DFT results

Task: estimate the r2SCAN meta-GGA result for tetragonal La2MgAg3Ga4 in P-4m2.
Answer: Ga 4s orbital occupancy per atom 1.3, occupied Ga 4s band centre relative to E_F -6.21 eV, Ga 4p orbital occupancy per atom 2.5 and occupied Ga 4p band centre relative to E_F -2.15 eV

Q: What does r2SCAN meta-GGA give for orthorhombic Cr2Rh3Ir3 in Pmmm?
A: The Cr 3d orbital occupancy per atom is 4.9, the occupied Cr 3d band centre relative to E_F is -2.33 eV, the Rh 4d orbital occupancy per atom is 8.2, the occupied Rh 4d band centre relative to E_F is -3.26 eV, the Ir 5d orbital occupancy per atom is 7.8 and the occupied Ir 5d band centre relative to E_F is -3.54 eV.

Task: estimate the r2SCAN meta-GGA result for tetragonal NiCu6Au in P4/mmm.
Answer: Ni 3d orbital occupancy per atom 9.0, occupied Ni 3d band centre relative to E_F -1.32 eV, Cu 3d orbital occupancy per atom 9.8, occupied Cu 3d band centre relative to E_F -2.75 eV, Au 5d orbital occupancy per atom 9.7 and occupied Au 5d band centre relative to E_F -5.21 eV

Q: What does r2SCAN meta-GGA give for La2Ni4Ge3P in P-4m2?
A: The La 5d orbital occupancy per atom is 2.3, the occupied La 5d band centre relative to E_F is -2.97 eV, the La 4f orbital occupancy per atom is 0.2, the occupied La 4f band centre relative to E_F is -1.96 eV, the Ni 3d orbital occupancy per atom is 8.8 and the occupied Ni 3d band centre relative to E_F is -2.06 eV.